Computed values

Formula	Space group	System	Method	Remark	γ_surf [J m⁻²]
NiC6N2H4Br2	Pmc2_1	(100) slab, terminated by a half-occupied layer of Br, with NiC6N2H4 beneath	r2SCAN+rVV10	-	0.39
V2NiCu	P4/mmm	(110) slab, 3.5 Å thick film	MACE-MPA-0 (machine-learned potential)	-	2.06
Mg4Pt2GaSi	P-6m2	(11-20) surface, 6.5 Å film	hybrid DFT (HSE06)	doubtful: it includes the strain energy of another functional's geometry	1.22
Ni2AlO4	Fd-3m	(100) slab	DFT (r2SCAN)	-	1.20
RuS2	Pnnm	(101) surface	DFT (r2SCAN)	-	1.06
Hf3Zr2Ni2	C2/m	(40-1) slab, ISPIN = 1	DFT (r2SCAN)	-	2.01
HgCdIn2	P4/mmm	(113) slab	DFT (r2SCAN)	perhaps lowered by a distortion	0.32
Sr3Si2	P4_32_12	(103) slab	DFT (r2SCAN)	perhaps lowered by a distortion	0.70
zinc titanium nitride	P3m1	(01-12) slab	DFT (r2SCAN)	-	1.40
Th2Al3Si	Pmm2	(110) slab	DFT (r2SCAN)	-	1.21
BaMg2Bi2	I4/mmm	(101) slab, terminated by a half-occupied layer of Ba, with Mg beneath	r2SCAN+rVV10	-	0.69
Hf3Ge2As4	Pnma	(120) slab	r2SCAN+rVV10	-	1.51